Li2Al2SiGe in P-4m2
functional: PET-OMAD-S (machine-learned potential)
average linear CTE at 300 K: 13.42 ×10⁻⁶ K⁻¹
Grüneisen constant γ at 300 K: 1.187
Cp at 300 K: 131.16 J/(mol K)
standard entropy at 298.15 K: 137.52 J/(mol K)